DFT results

r2SCAN+rVV10 with HSE06 band edges predicts that a tungsten interstitial in 2H-WS<sub>2</sub> (under the most favorable growth conditions for the defect) has an E<sub>form</sub> (E<sub>F</sub> at midgap) of 5.96 eV.

SOGGA predicts that a neutral molybdenum vacancy in RuMoNb<sub>2</sub> in P4/mmm (32-atom simulation cell) has a DOS within ~0.4 eV of E<sub>F</sub> of 0.598 states/eV per atom.

r2SCAN predicts that TlRa2Cu2CmO7 in Pmm2 has a total magnetic moment of 0.00 μB per formula unit.

PBEsol predicts that ZnCdMg<sub>2</sub>Se<sub>3</sub>S in Cm has an isotropic aggregate V<sub>S</sub> of 2.095 km s⁻¹, a Debye temperature derived from elastic moduli of 240.8 K and a hole eff. mass (directional harmonic avg.) of 0.370 m_0.